Calculated properties

Al4As3Sb (space group Cm, monoclinic) | LDA | unit cell volume 380.0 Å³ | number of formula units Z 2 | volume per atom 23.75 Å³
MoRu3 (space group Pm-3m, cubic) | r2SCAN+rVV10 | unit-cell volume (Z = 1) 55.63 Å³ | volume per atom 13.91 Å³
La2Pd6P (space group R-3m, rhombohedral) | MACE-MPA-0 (machine-learned potential) | cell volume V (hexagonal axes, 27 atoms) 508.2 Å³
W3Mo5N8 (space group Cm) | PBE | cell volume 326.3 Å³ | number of formula units Z 2 | volume per atom 10.20 Å³
strontium hafnium oxide (space group C2/m, monoclinic) | SevenNet-0 (machine-learned potential) | volume of the conventional unit cell (20 atoms) 308.5 Å³ | volume per atom 15.43 Å³
Sc3Au2Zn (space group P4/mmm, tetragonal) | PBEsol | unit cell volume (6 atoms) 111.4 Å³ | volume per atom 18.56 Å³
MgCdHg2Se4 (space group Amm2) | PBEsol | volume of the conventional unit cell (16 atoms) 449.4 Å³
Cs3V2F9 (space group Ama2, orthorhombic) | r2SCAN+U | cell volume V (56 atoms) 1112 Å³
MgHfCuZn (space group F-43m, cubic) | SCAN | conventional cell volume (16 atoms) 255.3 Å³
Cd3STe2 (space group P3m1, trigonal) | PBEsol | conventional cell volume 371.1 Å³ | number of formula units Z 2
SrB4O7 (space group Pmn21) | BEEF-vdW | unit-cell volume (Z = 2) 207.8 Å³
Ba3UN4 (space group Fmm2) | r2SCAN+rVV10 | cell volume V 655.4 Å³ | number of atoms in the cell 32